Computed values

Compound & Symmetry & Theory & Result \\
\hline
Hg$_{2}$La & P6/mmm, no. 191 & r²SCAN & largest local moment 0.12 Bohr magnetons; saturation magnetization 0.03 T; abs((N_↑ − N_↓)/(N_↑ + N_↓)) at E$_{F}$ 22 %; energy advantage of parallel spin alignment over the best alternative arrangement 7 meV per magnetic atom \\
ZrF$_{3}$ & P6$_{3}$/mcm, no. 193 & r²SCAN & lowest of the three principal plasma energies 0.08 eV; solar absorptance of a flat surface 66 %; localized surface plasmon resonance quality factor −ε$_{1}$/ε$_{2}$ at 633 nm 3.84; reflectance at 633 nm 35 %; difference in reflectivity between polarization directions at a wavelength of 633 nm 91 points \\
wolframite TaInO$_{4}$ & P2/c, no. 13 & GGA-PBEsol & conduction-band effective mass 1.02 m_e \\
V$_{2}$Mn$_{6}$O$_{11}$ & P$\bar{1}$, no. 2 & r2SCAN+U & ρ 3.69 g/cm³ \\
Hg$_{2}$BaSb$_{2}$ & P$\bar{3}$m1, no. 164 & r²SCAN & bulk modulus K 39 GPa \\
TaCsB$_{2}$O$_{6}$ & Pmn2$_{1}$, no. 31 & GGA-PBE & calculated band-gap energy 3.49 eV \\
Be$_{2}$MgN$_{2}$ & P$\bar{3}$m1, no. 164 & PBEsol+D3(BJ) & calculated band-gap energy 4.16 eV \\
NaKSeF$_{6}$ & R3, no. 146 & r²SCAN & ρ 2.89 g/cm³; cohesion energy 3.41 eV atom⁻¹ \\
Na2SrHgSb2 & Pmc21 & r2SCAN+rVV10 & heat of formation -0.71 eV atom⁻¹ \\
In$_{2}$BAsSb$_{2}$ & I$\bar{4}$m2, no. 119 & r²SCAN & heat of formation 0.09 eV atom⁻¹ \\
RbSbTe$_{2}$ & R$\bar{3}$m, no. 166 & HSE & calculated band-gap energy 1.13 eV \\
Mn$_{3}$Li$_{2}$Na$_{5}$Se$_{10}$ & C2/m, no. 12 & r²SCAN & heat of formation -0.96 eV atom⁻¹ \\